CuHfTiBi3 (Pmm2) by DFT (LDA) -> conventional cell volume (Z = 1) 129.4 Å³
InSiTe3 (P-31m) by r²SCAN+rVV10 -> conventional cell volume (Z = 2) 312.8 Å³, volume per atom 31.27 Å³
Ge3As4 (Fd-3m) by PET-OMAD-S (machine-learned potential) -> conventional cell volume 1237 Å³, number of formula units Z 8
V3WP4O20 (P2) by PBE+U -> conventional cell volume (28 atoms) 348.9 Å³
LaYTa2O8 (P1) by DFT (PBEsol) -> conventional cell volume 144.8 Å³, number of atoms in the cell 12
SnO (Pmn21) by DFT (LDA) -> conventional cell volume (Z = 2) 70.86 Å³
NaAg2TlCl6 (R3) by DFT (LDA) -> conventional cell volume (hexagonal axes, 30 atoms) 685.1 Å³
ferroelectric LiTaO3 by LAK -> conventional cell volume (hexagonal axes) 322.1 Å³, number of atoms in the cell 30
Cs (R-3m) by PET-OMAD-S (machine-learned potential) -> conventional cell volume (hexagonal axes) 342.2 Å³, number of atoms in the cell 3
In2Ga5P3As4 (R3m) by DFT (LDA) -> conventional cell volume (hexagonal axes) 944.6 Å³, number of formula units Z 3
CsFe2As2 (I4/mmm) by DFT (r2SCAN) (remark: doubtful) -> conventional cell volume (10 atoms) 216.4 Å³, volume per atom 21.64 Å³
AcAu2Br8 (I422) by r²SCAN+rVV10 -> conventional cell volume 692.1 Å³, number of formula units Z 2, volume per atom 31.46 Å³
TlSrPbTaO6 (P21) by DFT (r2SCAN) -> conventional cell volume (20 atoms) 282.2 Å³
Li2SiN2 (I-42d) by DFT (r2SCAN) -> conventional cell volume (Z = 4) 184.0 Å³
SO2 (Cc) by HSE06+D3 -> conventional cell volume (24 atoms) 486.0 Å³
CoTiO3 (R-3) by PET-OMat-S (machine-learned potential) -> conventional cell volume (hexagonal axes, 30 atoms) 316.4 Å³
Al2TaNbO8 (Cm) by DFT (PBE) -> conventional cell volume 289.5 Å³, number of formula units Z 2
AgAl (P4/mmm) by DFT (LDA) -> conventional cell volume 31.55 Å³, number of formula units Z 1
AlReCl8 (Cmcm) by r²SCAN+rVV10 -> conventional cell volume (Z = 4) 1031 Å³, volume per atom 25.78 Å³
Nb3Mo3Pt2 (R32) by DFT (r2SCAN) -> conventional cell volume (hexagonal axes) 393.7 Å³, number of atoms in the cell 24, volume per atom 16.40 Å³
Li2PbSnS2Se2 (C2) by TPSS -> conventional cell volume 384.0 Å³, number of atoms in the cell 16
AlInNb2O8 (Cm) by DFT (LDA) -> conventional cell volume 302.6 Å³, number of atoms in the cell 24
In2GaAlP4 (I-42m) by DFT (LDA) -> conventional cell volume 359.3 Å³, number of formula units Z 2
TaAgPtNi (I-4m2) by PET-OMat-S (machine-learned potential) -> conventional cell volume 121.3 Å³, number of formula units Z 2
Sn3Si7 (Imm2) by SevenNet-0 (machine-learned potential) -> conventional cell volume 481.9 Å³, number of formula units Z 2, volume per atom 24.09 Å³
ZrRuNiMg (F-43m) by DFT (PBEsol) -> conventional cell volume 244.1 Å³, number of atoms in the cell 16
MgAgPdAu (Pmmm) by PET-OMAD-S (machine-learned potential) -> conventional cell volume (4 atoms) 63.97 Å³
Zn2SSe (Pm) by PET-OMat-S (machine-learned potential) -> conventional cell volume (16 atoms) 350.2 Å³
TiSnO4 (Cmmm) by DFT (r2SCAN) -> conventional cell volume 135.0 Å³, number of atoms in the cell 12
CaAl2P2 (P63/mmc) by r²SCAN+D3(BJ) -> conventional cell volume 209.8 Å³, number of formula units Z 2, volume per atom 20.98 Å³
B33 ZrPd by hybrid DFT (HSE06) -> conventional cell volume (Z = 4) 151.0 Å³, volume per atom 18.88 Å³
In2AlPN4 (Pm) by DFT (PBEsol) -> conventional cell volume (Z = 1) 111.0 Å³